Computed values

At the HSE06+D3(BJ) level, V5Se2 (No. 139) (+4.5% shear, axes [100] and [001]) shows a calculated Eg of 0.00 eV.
At the OFR2 level, CoAg2Ni6Cu6 (No. 42) shows a calculated Eg of 0.00 eV.
At the SCAN0 level, CdAs2O6 (P-31m) shows a calculated Eg of 5.14 eV.
According to HSE, DySbTe3 (No. 160) (remark: 4f levels left out) has a calculated Eg of 1.10 eV.
At the GGA-PBEsol level, HfHgTe2 (R-3m) shows a calculated Eg of 0.00 eV.
At the r²SCAN level, Y4PtIn12 (Im-3m) shows a calculated Eg of 0.00 eV.
At the HISS level, Cu4AlGaS6 (No. 8) (under biaxial strain of +1.2% in the (001) plane) shows a calculated Eg of 0.00 eV.
At the HSE level, Ca3Au2Zn2As4 (No. 164) shows a calculated Eg of 0.00 eV.